monoclinic CsCu(SO₄)₂ in C2/m, monoclinic
functional: DFT (r2SCAN)
closest S–O contact distance: 1.45 angstrom
closest Cu–O contact distance: 1.96 angstrom
closest Cs–O contact distance: 3.14 angstrom

BaRhPuO6 in P-31c
functional: r2SCAN+U
closest Rh–O contact distance: 2.02 angstrom
closest Pu–O contact distance: 2.03 angstrom
closest Ba–O contact distance: 2.66 angstrom

Sc2NS in R-3m
functional: DFT (r2SCAN)
closest Sc–N contact distance: 2.28 angstrom
closest Sc–S contact distance: 2.60 angstrom

monoclinic Mg₂In₆Ga in C2/m, monoclinic
functional: DFT (r2SCAN)
closest In–Ga contact distance: 2.86 angstrom
closest Mg–Ga contact distance: 2.95 angstrom
d_NN(In–In): 3.05 angstrom
closest Mg–In contact distance: 3.05 angstrom